DFT results

formula  space group  functional  remark  magnetic moment per formula unit [μB]
Ni3Cd2S2  R-3m  PBEsol  -  0.00
TaWCo3Cu  R3m  AM05  doubtful: the result may owe much to the strain of another method's geometry; another spin order may be lower  1.63
AgCrSeTe  R3m  PBEsol  another spin order may be lower  3.0
MnHgS2  P-4m2  PBE  not the ground state  4.99
Hf4AgHg  P4/mmm  r²SCAN+rVV10  -  0.00
CuCd(OH)4  Pm  r²SCAN+D4  -  0.00
Mn2RuPtP2  Pmn21  PBEsol  another spin order may be lower  6.04
KLa2RuO6  C2/m  LDA  not the ground state  3.0